First-principles data

With LDA, we obtain for HfTiN2 in I41/amd a unit cell volume (16 atoms) of 164.1 Å³.
With rVV10, we obtain for Y4Ge2BrCl3 in Cm a unit cell volume (20 atoms) of 545.3 Å³ and a volume per atom of 27.26 Å³.
With PBE+U, we obtain for Mn3FeCr2O8 in R-3m a unit cell volume (hexagonal axes, 42 atoms) of 485.5 Å³ and a volume per atom of 11.56 Å³.
Calculations on Sr2AgO3 in Immm with r2SCAN yield a unit cell volume of 187.9 Å³ and a number of formula units Z of 2.
Calculations on TaWC in P3m1 with r2SCAN yield a unit cell volume of 39.21 Å³ and a number of atoms in the cell of 3.
With EAM (force field), we obtain for Fe5CoNi6 in Cmmm a unit cell volume (24 atoms) of 270.1 Å³.
Calculations on InTe in Fm-3m with vdW-DF-C09 yield a unit cell volume (8 atoms) of 241.2 Å³.
Calculations on PbTi2SnO6 in Amm2 with N12 yield a unit cell volume of 267.3 Å³ and a number of formula units Z of 2.